MgAg<sub>2</sub>SiS<sub>4</sub> (I-4, No. 82) by r2SCANh => unit-cell volume 346.4 Å³, number of formula units Z 2
Li2BaI4 (Cccm) by r2SCAN+rVV10 => unit-cell volume (28 atoms) 1030 Å³
Zn<sub>4</sub>CdSeS<sub>3</sub>Te (C2, No. 5) by Stillinger-Weber (force field) => unit-cell volume (40 atoms) 927.0 Å³
MnFeGeO4 (Pnma) by r2SCAN+U+rVV10 => unit-cell volume 330.7 Å³, number of atoms in the cell 28
Tb<sub>4</sub>As<sub>3</sub> (I-43d, No. 220) by r2SCAN+rVV10 => unit-cell volume (28 atoms) 652.7 Å³
NiMnP (P-62m, No. 189) by LDA => unit-cell volume 95.76 Å³, number of formula units Z 3
antiperovskite SnBa<sub>3</sub>O by r2SCAN+rVV10 => unit-cell volume (Z = 1) 161.0 Å³, volume per atom 32.20 Å³
NbTaK<sub>2</sub>O<sub>6</sub> (Fm-3m, No. 225) by PBEsol => unit-cell volume 504.4 Å³, number of formula units Z 4
BST50 (Cm, No. 8) by rigid-ion Morse (force field) (remark: doubtful) => unit-cell volume 248.9 Å³, number of atoms in the cell 20, volume per atom 12.45 Å³
CuPt-ordered InGaAs2 (R3m) by SevenNet-0+D3(BJ) (machine-learned potential) => unit-cell volume (hexagonal axes) 308.4 Å³, number of formula units Z 3, volume per atom 25.70 Å³
D023 zirconium trialuminide by HSEsol => unit-cell volume (16 atoms) 271.2 Å³
Zn<sub>5</sub>Y (P6/mmm, No. 191) by TM => unit-cell volume 97.62 Å³, number of formula units Z 1
thallium tellurite (Pmn2<sub>1</sub>, No. 31) by r²SCAN => unit-cell volume 259.9 Å³, number of formula units Z 2, volume per atom 21.66 Å³
NaMg<sub>2</sub>Mo<sub>2</sub>O<sub>8</sub>(OH)·H<sub>2</sub>O (Cm, No. 8) by HSE06 => unit-cell volume (Z = 2) 411.8 Å³
Li<sub>3</sub>Nb<sub>4</sub> (P6/mmm, No. 191) by MS-PBEl => unit-cell volume (Z = 1) 114.3 Å³, volume per atom 16.33 Å³
HgKSb (P6<sub>3</sub>/mmc, No. 194) by PBEsol => unit-cell volume 201.1 Å³, number of formula units Z 2, volume per atom 33.52 Å³